When SnO(116) in Cmce, no. 64 is calculated with r2SCAN+rVV10, the surface energy is 0.31 J/m^2. We ran r2SCAN + SOC on PtGeSeS<sub>2</sub> in C2/m, no. 12 (remark: The undoped crystal's own electrons and holes change the coefficient by 10 μV/K or more up to 10¹⁸ per cm³ at 900 K, and the second set's often at heavier doping and lower temperature too. Those values hang on the gap, and on giving electrons and holes the same relaxation time. r2SCAN usually makes a gap too narrow. HSE06 gives these bands a gap of 1.72 eV) and found that its undoped electrical conductivity over relaxation time at 600 K is 7.8e-05 ×10¹⁸ per Ω m s and its undoped electrical conductivity over relaxation time at 900 K is 0.0052 ×10¹⁸ per Ω m s. When PdNi<sub>2</sub>Te<sub>3</sub> in P2<sub>1</sub>/m, no. 11 is calculated with r2SCAN+rVV10, the ε′(633 nm) is -7.7 and the imaginary part of the dielectric function at 633 nm is 12. When CoFe<sub>3</sub>V in P2<sub>1</sub>/m, no. 11 is calculated with r²SCAN, the site-resolved magnetic moment (V) is -1.36 Bohr magnetons and the site-resolved magnetic moment (Co) is 1.95 Bohr magnetons. We ran r²SCAN on BaAg2IrF8 in P2/m and found that its E<sub>f</sub> is -2.14 eV per atom. We ran r2SCAN+rVV10 on Hf<sub>0.5</sub>Lu<sub>0.5</sub>O<sub>1.75</sub> glass (remark: a learned potential made the glass) and found that its mass per unit volume is 9.20 g cm⁻³. When GaIn<sub>2</sub>BiS<sub>6</sub> in P2<sub>1</sub>/m, no. 11 (at 300 K) is calculated with r2SCAN+rVV10, the median speed of the phonons responsible for heat conduction along the easiest heat-flow direction is 1.4 km s⁻¹ and the median lifetime of phonons carrying heat along the best-conducting direction is 7.9 ps. We ran HSE06+D3 on In<sub>8</sub>Mg<sub>7</sub>CaSe<sub>16</sub>S<sub>4</sub> in P3m1, no. 156 and found that its net magnetic moment μ is 0.00 Bohr magnetons per atom. We ran r²SCAN on InPt<sub>2</sub>Ge in Pmmn, no. 59 and found that its resistivity–mean free path product along the worst axis is 16.7 ×10⁻¹⁶ Ω m². When Al<sub>5</sub>Co<sub>2</sub>Hf in I4/mmm, no. 139 is calculated with r²SCAN, the C11 is 259 GPa, the C12 is 67.6 GPa, the C13 is 88.2 GPa, the C33 is 225 GPa, the C44 is 111 GPa and the C66 is 124 GPa. When Zn2Sn2SbP3 in C2 (at 600 K) is calculated with r2SCAN+rVV10, the frequency at 50% cumulative lattice thermal conductivity for 100 nm grains is 54 cm^-1 and the frequency at 90% cumulative lattice thermal conductivity for 100 nm grains is 115 cm^-1. We ran r²SCAN on half-Heusler PbAuGd and found that its intraband plasma frequency is 0.22 eV and its Fermi velocity v<sub>F</sub> (rms) is 2.27 ×10⁵ m/s. We ran Boltzmann equation in PET-MAD, on a structure that the potential relaxed and DFT didn't on NaGe<sub>2</sub>Te<sub>3</sub> in C2/m, no. 12 (temperature: 300) and found that its relative coherence contribution to the lattice thermal conductivity at 300 K (BTE, machine-learned potential) is 26.39 %, its 4ph share of the total scattering rate of heat-carrying phonons at 300 K (phonon BTE with an ML potential) is 10.7 %, its Λ at κ<sub>cum</sub>/κ<sub>L</sub> = 0.5 (MLP-based phonon BTE, 300 K) is 7.6 nm, its BTE-calculated a-axis lattice thermal conductivity κ<sub>L</sub> at T = 300 K using a machine learning potential (MLP) is 0.76 W/m-K, its bb component of the lattice thermal conductivity tensor at 300 K (BTE with MLIP force constants) is 0.81 W/m-K and its c-axis lattice thermal conductivity at 300 K from the Boltzmann transport equation with a machine-learned potential is 0.41 W/m-K. When Ca at the Tb position in α-Tb<sub>2</sub>S<sub>3</sub> (site 4c at 0.19 0.25 0.5) is calculated with r2SCAN with HSE06 band edges (remark: further charges may be stable; 4f levels left out), the (+/−) CTL above the VBM is 0.24 eV and the (+/−) CTL below the CBM is 1.08 eV. We ran r2SCAN+rVV10 on MoS<sub>2</sub>(0001) in P6<sub>3</sub>/mmc, no. 194 (S termination above Mo) and found that its vertical relaxation of surface sulfur (negative towards the centre of the slab) is 0.00 Å. We ran HSE on PbZrV2O8 in P-3m1 and found that its calculated min. direct gap is 4.57 eV, its calculated E<sub>g</sub> (with SOC) is 4.42 eV and its calculated minimum direct band gap with spin-orbit coupling is 4.52 eV.